Simulation summary

## MgIr4 intermetallic in I4/m, wavelength: 633, thickness: 10
PBEsol results
minimum plasma energy over polarizations: 3.10 eV
second-highest principal plasma energy divided by the highest: 0.79
R at 633 nm: 68 %
quasi-static Q_LSPR (−ε_1/ε_2) at 633 nm: 0.10
L*: 86
red–green coordinate a*: 0.00

## RbPN2 in R-3m
PBE results
bulk elastic modulus: 134 GPa

## Ca5AlSi2 in I4/mcm
r2SCAN results
density ρ: 2.07 g/cc
energy above the lowest-energy combination of other phases: 40 meV per atom
E_coh per atom: 3.36 eV/atom
electronic DOS g(E_F): 0.69 per eV per atom

## SnCl2 in Pmn21
HSE06 results
calculated direct gap E_g^dir: 3.59 eV
measured: SnCl2 (Pnma): band gap 3.9 eV

## Nb3V2GeSi2 in Cmcm
r2SCAN results
remark: the magnetic order is undecided
max. atomic moment: 0.44 Bohr magnetons
saturation magnetisation μ_0M_s: 0.00 T
magnitude of the spin polarisation P at the Fermi energy: 0.0 %
ferromagnetic stabilization energy relative to the lowest competing magnetic order: -2 meV per magnetic atom

## ruthenium silicide Ru2Si in Pnma, (001) face, 14.8-Å-thick slab
PBEsol results
γ_surf: 2.70 J/m2

## zinc-blende BP, +0.5% uniaxial deformation along [111]
PBEsol results
elastic strain energy: 0.294 meV per atom
uniaxial normal stress (compression negative): 2.037 GPa

## indium phosphide InP
vdW-DF-C09 results
hole effective mass (harmonic mean over directions): 0.099 m₀
measured: hole mass 0.6 m_e (298 K, density-of-states)

## rhodium beryllium silicide Rh3Be2Si in P-3m1
r2SCAN results
cell volume per atom: 11.2 Å3/atom

## CoNiCuAl3 in Amm2
vdW-DF-cx results
density of states within about 0.2 eV of the Fermi energy: 0.433 states/eV per atom

## BeB2 in Cmcm
PBEsol, fully quasi-harmonic results
PBEsol orientation-averaged coefficient of linear thermal expansion α at room temperature in the full quasiharmonic approximation: 5.2 10⁻⁶/K

## crystal of CuI grown at anion share 0.7 and a temperature of 200 °C, with lithium doping of 10^16.5 per cm³
HSE (33% exact exchange) defect energies in mass action results
remark: an upper limit
base-10 logarithm of the compensating charge per cubic centimeter: 12